| crystal | symmetry | functional | result |
|---|---|---|---|
| SrPb2F6 | Immm | DFT (r2SCAN) | unit cell volume 304.7 Å³; number of formula units Z 2 |
| Hf3Mn2Fe intermetallic | P4/mmm, No. 123 | DFT (r2SCAN) | unit cell volume (6 atoms) 99.66 Å³; volume per atom 16.61 Å³ |
| Cu2HOI | Pnma | SevenNet-0 (machine-learned potential) | unit cell volume (20 atoms) 379.2 Å³ |
| Li8Pb intermetallic | I4/mmm, No. 139 | PET-OMat-S (machine-learned potential) | unit cell volume 350.6 Å³; number of formula units Z 2 |
| Ca2CuAl7 intermetallic | P4mm, No. 99 | hybrid DFT (HSE06) | unit cell volume (10 atoms) 199.7 Å³; volume per atom 19.97 Å³ |
| KNa2H3F6 | C2/m, No. 12 | DFT (r2SCAN) | unit cell volume (Z = 2) 314.6 Å³ |
| CoAl2 intermetallic | Fd-3m, No. 227 | DFT (r2SCAN) | unit cell volume (96 atoms) 1252 Å³ |
| CdHg intermetallic | P-6m2, No. 187 | DFT (PBEsol) | unit cell volume 44.34 Å³; number of formula units Z 1 |
| Y3GaS6 (yttrium gallium sulfide) | Cmc2_1, No. 36 | r2SCAN+rVV10 | unit cell volume 905.2 Å³; number of formula units Z 4 |
| NbW | Imma | r2SCAN+rVV10 | unit cell volume 132.9 Å³; number of formula units Z 4 |
| FePdPtCu intermetallic | I-4m2, No. 119 | DFT (r2SCAN) | unit cell volume 108.6 Å³; number of formula units Z 2; volume per atom 13.58 Å³ |
| SrAg2Se2 | P-3m1 | revTPSS | unit cell volume (5 atoms) 122.3 Å³ |